Calculated properties

r2SCAN predicts that InNb2Hf2 in I4/mmm has a conventional cell volume (Z = 2) of 202.6 Å³.